Calculated properties

Task: estimate the r2SCAN+U result for R-phase BiFeO3.
Answer: cell volume V (hexagonal axes) 375.9 Å³, number of formula units Z 6 and volume per atom 12.53 Å³

Q: What does DFT (r2SCAN) give for CsLiAl2Sb2 in P3m1?
A: The cell volume V is 180.7 Å³ and the number of formula units Z is 1.

Task: estimate the DFT (r2SCAN) result for ZnGaAlO4 in Imma.
Answer: cell volume V 276.4 Å³, number of formula units Z 4 and volume per atom 9.870 Å³

Task: estimate the DFT (LDA) result for Ti2RuCu in Fm-3m.
Answer: cell volume V (Z = 4) 219.5 Å³

Task: estimate the DFT-PBEsol result for CaLiSb2 in I4/mmm.
Answer: cell volume V 391.9 Å³ and number of atoms in the cell 16

Q: What does DFT (r2SCAN) give for Ta4VB6 in Cmmm?
A: The cell volume V (Z = 2) is 227.5 Å³.

Q: What does r2SCAN+U+rVV10 give for Ti2I3Cl3 in Amm2?
A: The cell volume V (16 atoms) is 508.0 Å³.

Q: What does DFT-PBEsol give for Be2CdZn3Te6 in P3m1?
A: The cell volume V is 322.8 Å³, the number of atoms in the cell is 12 and the volume per atom is 26.90 Å³.

Q: What does PET-MAD-S 1.6 (machine-learned potential) give for HfTi3N4 in C2/m?
A: The cell volume V is 161.3 Å³, the number of formula units Z is 2 and the volume per atom is 10.08 Å³.

Task: estimate the DFT-PBE result for LiCoPO4 in Pnma.
Answer: cell volume V (28 atoms) 285.1 Å³ and volume per atom 10.18 Å³

Task: estimate the DFT-PBE result for Sc4B5C11 in Pm.
Answer: cell volume V (Z = 1) 179.6 Å³ and volume per atom 8.980 Å³

Task: estimate the PET-OMAD-S (machine-learned potential) result for Si7C3 in Cm.
Answer: cell volume V (Z = 2) 274.9 Å³

Q: What does hybrid DFT (HSE06) give for PbZrO3 in Imma?
A: The cell volume V (Z = 4) is 281.2 Å³.

Q: What does PET-OMAD-S (machine-learned potential) give for CaBe2P2 in P-3m1?
A: The cell volume V (Z = 1) is 78.06 Å³.

Q: What does MACE-MPA-0 (machine-learned potential) give for Al3N2As in P3m1?
A: The cell volume V (6 atoms) is 83.91 Å³.

Q: What does SevenNet-0 (machine-learned potential) give for TaNbO5 in I4mm?
A: The cell volume V is 272.7 Å³ and the number of formula units Z is 2.